We ran r2SCAN meta-GGA on Sr3CoON2 (space group P4/mmm) and found that its energy offset ΔE to the next same-spin valence band is 0.28 eV.

When Sr$_6$MnO$_8$ (space group Fm$\bar{3}$m, cubic) is calculated with r2SCAN+U, the energy offset ΔE to the next same-spin valence band is 0.00 eV.

We ran r2SCAN+U on Ca$_2$Mn$_2$O$_7$ (space group P$\bar{1}$, triclinic) and found that its energy offset ΔE to the next same-spin valence band is 0.20 eV.

When Pb$_2$MnCl$_6$ (space group P4$_2$/mnm, tetragonal) is calculated with r2SCAN+U+rVV10, the energy offset ΔE to the next same-spin valence band is 0.00 eV.

We ran r2SCAN+U+rVV10 on CsWH2Cl8 (space group P-1) and found that its energy offset ΔE to the next same-spin valence band is 0.78 eV.

When CsLiSbCl$_6$ (space group P312, trigonal) is calculated with r2SCAN+rVV10, the energy offset ΔE to the next same-spin valence band is 1.64 eV.

We ran r2SCAN meta-GGA on NaAg$_5$F$_8$ (space group C2, monoclinic) and found that its energy offset ΔE to the next same-spin valence band is 0.12 eV.

When LiYNpS$_4$ (space group Imma, orthorhombic) is calculated with r2SCAN+rVV10, the energy offset ΔE to the next same-spin valence band is 0.02 eV.

When LiMn2GeO6 (space group P1) is calculated with r2SCAN+U, the energy offset ΔE to the next same-spin valence band is 0.76 eV.

We ran r2SCAN+U on AlWO4 (space group Cmmm) and found that its energy offset ΔE to the next same-spin valence band is 1.52 eV.

When Ce$_3$BeCrS$_7$ (space group P6$_3$, hexagonal) is calculated with r2SCAN meta-GGA, the energy offset ΔE to the next same-spin valence band is 0.00 eV and the absolute energy difference between the majority- and minority-spin VBMs is 1.21 eV.

When CrTiV$_2$O$_6$ (space group R3, rhombohedral) is calculated with r2SCAN+U, the energy offset ΔE to the next same-spin valence band is 0.00 eV.

When triclinic Li4MnNbW2O12 (space group No. 1) is calculated with r2SCAN+U, the energy offset ΔE to the next same-spin valence band is 0.79 eV.

When monoclinic Na2FeSnO4 (sodium iron tin oxide) (space group P2/m) is calculated with r2SCAN+U, the energy offset ΔE to the next same-spin valence band is 0.47 eV.

We ran r2SCAN+rVV10 on LiCeEuSe$_3$ (space group Cmcm, orthorhombic) and found that its energy offset ΔE to the next same-spin valence band is 0.00 eV and its absolute energy difference between the majority- and minority-spin VBMs is 1.84 eV.

When Tl2MnPdBr6 (space group C2/m) is calculated with r2SCAN+U+rVV10, the energy offset ΔE to the next same-spin valence band is 0.11 eV.